Calculated properties

With DFT-r2SCAN, we obtain for CaCu₂O₂ (I4₁/amd) a conduction-band effective mass of 0.28 m_e. Calculations on Ga₄P₃SCl (Pmn2₁) with r²SCAN+D4 yield a conduction-band effective mass of 0.75 m_e. Calculations on CdZnS2 (P-4m2) (at 0.5 GPa) with PBEsol+D3(BJ)+SOC yield a conduction-band effective mass of 0.14 m_e. Calculations on C (Fd-3m) (-1% biaxial strain in the (001) plane) with revPBE yield a conduction-band effective mass of 0.40 m_e. In the lab, unstrained C (diamond, Fd-3m) shows an electron mass of 0.386 m_e (single crystal, conductivity, time-resolved cyclotron resonance).